## Y$_5$ZrCu$_4$ in P4/mmm
r²SCAN results
nearest neighbours (Y–Cu): 2.98 Å
nearest neighbours (Y–Zr): 3.39 Å

## ScCu4In in F-43m
r²SCAN results
nearest neighbours (Cu–Cu): 2.48 Å
nearest neighbours (Cu–In): 2.91 Å
nearest neighbours (Sc–Cu): 2.91 Å

## Rh$_2$AuGa in P4/mmm
r²SCAN results
nearest neighbours (Rh–Ga): 2.54 Å
nearest neighbours (Rh–Au): 2.83 Å

## Ba$_7$Pt(BO$_3$)$_6$ in R$\bar{3}$
r²SCAN results
nearest neighbours (B–O): 1.36 Å
nearest neighbours (Pt–O): 2.05 Å
nearest neighbours (Ba–O): 2.64 Å